First-principles data

We ran r2SCAN on ZrHf3O8 (space group I-42m) ((001) in-plane biaxial strain of -2%) and found that its static dielectric constant is 46.5.
When CsKIn2O2 (space group Cm) (+3.6% shear strain between [001] and [010]) is calculated with PET-OMat-S (machine-learned potential), the lowest optical phonon at the zone centre (negative if imaginary) is 49.08 cm⁻¹.
We ran r2SCAN on PtPd2MgB (space group P4/mmm) (remark: metallic, and in good metals electrons carry most of the heat) and found that its bulk over shear modulus is 6.01, its longitudinal sound speed is 4.45 km/s, its transverse sound speed is 1.64 km/s, its mean sound speed is 1.86 km/s, its Debye temperature is 228 K and its minimum lattice thermal conductivity is 0.73 W/(m K).
When Ag2K6IBr3 (space group C2) is calculated with HISS (remark: doubtful), the hole mass (harmonic mean over directions) is 1.437 m_e.